First-principles data

Formula, Space group, Theory, Re εr at 633 nm wavelength, "Optical dielectric constant (imaginary part, 633 nm)"
La3Ni3Ga, Cmcm, r2SCAN meta-GGA, -3.7, 21
Sc4MgSb5, Immm, r²SCAN+rVV10, 8.0, 15
K3Na4Hg4, Immm, r2SCAN meta-GGA, -9.6, 6.0
AuGeTe, P1, r²SCAN+rVV10, 11, 21
Ru3AuAl4, Pmmm, r2SCAN meta-GGA, 7.8, 15
La4P3Cl, Cmmm, r²SCAN+rVV10, 5.5, 3.1
body-centered cubic Pb, -, r2SCAN meta-GGA, -16, 15
ScZrCu6, Pmm2, r2SCAN meta-GGA, 0.51, 13